First-principles data

With the Bethe-Salpeter equation for an X-ray absorption spectrum (on r2SCAN's bands), we obtain for BaZnBO₃F in P6̄, no. 174 a BSE absorption cross-section at the first F K-edge peak of 1.36 Mb.